DFT results

Q: What does r²SCAN+rVV10 give for the (010) surface of CdBeTe2 [Pna21]?
A: The surface energy is 0.4 J/m².

Q: What does r²SCAN+SOC give for the (10-10) surface of ThNF [R-3m] (5.7 Å film)?
A: The surface energy is 1.5 J/m².

Task: estimate the SOGGA result for the (001) surface of scheelite-type CsTcO4 [I41/a] (13.9 Å film) (remark: doubtful: it includes the strain energy of another functional's geometry).
Answer: surface energy 0.1 J/m²

Task: estimate the DFT (r2SCAN) result for the Rh3ZnGa2(102) surface [P4/mmm].
Answer: surface energy 1.9 J/m²

Task: estimate the DFT (r2SCAN) result for the (221) surface of V2Mo13 [P-1].
Answer: surface energy 3.1 J/m²

Q: What does r²SCAN+rVV10 give for the MgInSbSe(122) surface [Pmn21]?
A: The surface energy is 0.6 J/m².

Task: estimate the DFT (r2SCAN) result for the ordered Hg0.5Cd0.5Te(110) surface [Pbam].
Answer: surface energy 0.2 J/m²

Q: What does SevenNet-l3i5 (machine-learned potential) give for the ordered ScSe0.5S0.5(11-20) surface [P63/mmc] (5.5 Å film)?
A: The surface energy is 0.8 J/m².

Q: What does DFT-PBEsol give for the (221) surface of L12 TiAl3 [Pm-3m]?
A: The surface energy is 1.4 J/m².

Q: What does r²SCAN+U give for the (001) facet of Sr2Mn(PO4)(P2O7) [P21/c] (a half layer of O termination above a half layer of O and P)?
A: The surface energy is 0.8 J/m².

Q: What does DFT (r2SCAN) give for the NbO(111) surface [Pm-3m] (a half layer of O termination above Nb)?
A: The surface energy is 2.4 J/m².

Q: What does DFT-PBEsol give for the (100) surface of BaAu2Sn2 [P4/nmm] (7.1 Å film)?
A: The surface energy is 0.8 J/m².